NaP [P212121, #19], at a temperature of 300 K
functional: r²SCAN
lattice thermal conductivity (a): 1.4 W/(m K)
lattice thermal conductivity (b): 0.88 W/(m K)
lattice thermal conductivity (c): 0.92 W/(m K)